Calculated properties

SeTi (space group Pm-3m, cubic)
functional: r²SCAN
volume of the conventional unit cell (2 atoms): 32.70 Å³
volume per atom: 16.35 Å³